Computed values

Compound, Symmetry, Case, Method, Work function Φ [eV]
CrSn3Se6(01-12), R3, half a plane of Se termination above Se and Sn, r2SCAN+rVV10, 4.8